First-principles data

[DFT (LDA)] Zr2CTe (space group No. 194): G = 104 GPa, Young's modulus = 256 GPa